La2Ni4ZnGa3 (P-4m2) was studied in DFT (r2SCAN), where its formation energy equals -0.5 eV per atom. CsK2IrO4 (I4/mmm) was studied in hybrid DFT (HSE06), where its calculated min. direct gap equals 1.72 eV.